DFT results

When Zr8FeNiCo2 (P422) is calculated with WC (remark: doubtful: it includes the strain energy of another functional's geometry), the alloy formation enthalpy from the I422 parent compounds Zr4FeCo and Zr4NiCo is 7.364 meV/atom.